- ScPdIn$_2$ (space group Cmcm, no. 63): DFT (r2SCAN) conventional cell volume 328.6 Å³, number of atoms in the cell 16, volume per atom 20.54 Å³
- In2AlNAs2 (space group P3m1): hybrid DFT (HSE06) cell volume (Z = 1) 130.6 Å³
- LaNiIrGe$_2$ (space group P4/nmm, no. 129): DFT (r2SCAN) cell volume V (10 atoms) 176.7 Å³
- CdZnTe2 (space group P3m1): DFT (r2SCAN) cell volume 254.8 Å³, number of atoms in the cell 8
- Na$_2$ScInCl$_6$ (space group R3, no. 146): DFT (r2SCAN) cell volume V (hexagonal axes) 811.3 Å³, number of atoms in the cell 30, volume per atom 27.04 Å³
- Mg3Al11 (space group Immm): DFT (r2SCAN) unit cell volume 510.7 Å³, number of atoms in the cell 28
- MgHg$_2$SSe$_2$ (space group Cmc2$_1$, no. 36): DFT-LDA unit cell volume (24 atoms) 625.6 Å³
- LaYO3 (space group P-6m2): MACE-MPA-0+D3(BJ) (machine-learned potential) cell volume 103.3 Å³, number of formula units Z 1, volume per atom 20.67 Å³
- Hg$_3$As$_2$Se$_6$ (space group I-43m, no. 217): r²SCAN+rVV10 conventional cell volume 1322 Å³, number of atoms in the cell 44, volume per atom 30.04 Å³
- Sr$_3$CoBi$_2$O$_9$ (space group P-3m1, no. 164): DFT (PBEsol) unit cell volume 206.0 Å³, number of atoms in the cell 15, volume per atom 13.73 Å³
- BaCdSn (space group P6$_3$/mmc, no. 194): DFT (r2SCAN) volume of the conventional unit cell (6 atoms) 206.7 Å³, volume per atom 34.45 Å³
- Zn$_2$Ge$_2$AsP$_3$ (space group C2, no. 5): DFT (r2SCAN) unit cell volume 328.5 Å³, number of formula units Z 2
- 2H-NbS$_2$ (space group P6$_3$/mmc, no. 194): rev-vdW-DF2 unit-cell volume (6 atoms) 113.5 Å³, volume per atom 18.91 Å³
- Hf5ZrN6 (space group P-6m2): MACE-MPA-0 (machine-learned potential) volume of the conventional unit cell 141.2 Å³, number of atoms in the cell 12
- Mn$_2$TiS$_4$ (space group Cm, no. 8): PET-OMat-S (machine-learned potential) cell volume V 219.9 Å³, number of atoms in the cell 14
- wurtzite GaSb: PET-OMat-S (machine-learned potential) cell volume V (Z = 2) 120.1 Å³